Computed values

AgNb2O6 (space group I222)
functional: DFT-r2SCAN
magnetic moment: 0.00 μB/formula unit

Ni2Mn3O8 (space group C2/m)
functional: DFT-HSE06
magnetic moment: 5.00 μB/formula unit

Hf3Co4Al (space group R-3m)
functional: DFT-r2SCAN
remark: another spin order may be lower
magnetic moment: 3.00 μB/formula unit

VFeB3 (space group Cmcm)
functional: DFT-r2SCAN
magnetic moment: 0.00 μB/formula unit

NaTlBi4 (space group Cmcm)
functional: r2SCAN+rVV10
magnetic moment: 0.00 μB/formula unit

LaTi(BO3)2 (space group P21/m)
functional: r2SCAN+U
remark: the magnetic order is undecided
magnetic moment: 1.0 μB/formula unit

Eu3Zn6Ge2 (space group Im-3m)
functional: PBE+U
remark: another spin order may be lower
magnetic moment: 21.75 μB/formula unit

Al2SbAs (space group I-42d)
functional: r2SCAN+rVV10
magnetic moment: 0.00 μB/formula unit

Gd2CN2O2 (space group P-3m1)
functional: rVV10+U+SOC
remark: other calculations of this phase find no net moment
magnetic moment: 13.91 μB/formula unit

Y3IrO6 (space group R-3)
functional: PBE0
magnetic moment: 0.00 μB/formula unit

EuSeO4 (space group I41/a)
functional: DFT-r2SCAN
remark: the magnetic order is undecided
magnetic moment: 7.00 μB/formula unit

Ni5AuIn2 (space group I4/mmm)
functional: PBEsol+SOC
magnetic moment: 0.44 μB/formula unit

WPd2 (space group Immm)
functional: DFT-r2SCAN
magnetic moment: 0.00 μB/formula unit

Np2PuS6 (space group Immm)
functional: DFT-r2SCAN
magnetic moment: 10.00 μB/formula unit

MgZr2Co3 (space group P4/mmm)
functional: DFT-r2SCAN
magnetic moment: 0.00 μB/formula unit

KSiO(BO3) (space group P321)
functional: DFT-r2SCAN
magnetic moment: 0.00 μB/formula unit